Simulation summary

LaNiO2(O2) (P-1, triclinic) / Boltzmann equation in r2SCAN+U / wave-like tunneling fraction of the lattice thermal conductivity at room temperature from the Boltzmann transport equation with r2SCAN+U 2.74 % / average frequency-normalised phonon broadening at room temperature at the r2SCAN+U level 2.5 %
La4Ge2C (Cmce, orthorhombic) / r²SCAN / ε2 at 3 eV excluding the intraband (Drude) term 13 / ε2 at 5 eV excluding the intraband (Drude) term 8.0
YbMgSn (P-62m, hexagonal), (10-10) slab, film thickness 13.0 Å / GGA-PBEsol / electron work function 3.20 eV
Sc5Ti (Cmmm, orthorhombic) / r²SCAN / ε2 at 0.5 eV excluding the intraband (Drude) term 43 / ε2 at 0.75 eV excluding the intraband (Drude) term 43 / ε2 at 1 eV excluding the intraband (Drude) term 31 / ε2 at 1.25 eV excluding the intraband (Drude) term 24 / ε2 at 1.5 eV excluding the intraband (Drude) term 20 / ε2 at 2 eV excluding the intraband (Drude) term 13
Cu2HgSnSTe3 (Cm, monoclinic), under 1.5 GPa pressure / PET-OMat-S (machine-learned potential) / lowest zone-centre optic mode frequency (negative when imaginary) 29.15 cm⁻¹
melt-quenched amorphous Si0.5Al0.36Ti0.14O1.82 / r2SCAN+rVV10 (remark: a learned potential made the glass) / κ_min (Cahill-Pohl, 300 K) 1.2 W/m-K / high-temperature minimum thermal conductivity (Cahill model) 1.4 W/m-K / longitudinal acoustic (LA) sound velocity vLA 6.32 km s⁻¹ / transverse sound velocity vt 3.64 km s⁻¹
CoMnCrO4 (P4122), at 300 K / r2SCAN+U / size of cubic forces relative to harmonic forces in per cent for classical thermal motion 15 / percentage contribution of four-phonon processes to the scattering of heat-carrying phonons 3 / off-diagonal contribution to lattice thermal conductivity in percent 2
Ir5Pt2 (R-3m, rhombohedral) / r²SCAN / magnetic moment 0.00 μB/atom